Calculated properties

| formula | method | work of separation [J/m²] | shortest distance across [Å] | contact potential [eV] |
|---|---|---|---|---|
| CuAl(11-2)/A15 W(110) | r2SCAN+rVV10 | 4.67 | 2.52 | 0.26 |